{"compound": "In3Ba8", "space_group": "#221", "method": "DFT (r2SCAN)", "interband ε2 (3 eV)": 5.8, "interband ε2 (5 eV)": 3.2}
{"compound": "Zn3PdMg2", "space_group": "#166", "method": "DFT (r2SCAN)", "interband ε2 (3 eV)": 13, "interband ε2 (5 eV)": 4.1}
{"compound": "Ca2MgAg3Ga4", "space_group": "P-4m2", "method": "DFT (r2SCAN)", "interband ε2 (3 eV)": 7.4, "interband ε2 (5 eV)": 4.3}
{"compound": "LaNiSi2", "space_group": "Cmmm", "method": "DFT (r2SCAN)", "interband ε2 (0.5 eV)": 35, "interband ε2 (0.75 eV)": 22, "interband ε2 (1 eV)": 26, "interband ε2 (1.25 eV)": 25, "interband ε2 (1.5 eV)": 22, "interband ε2 (2 eV)": 21}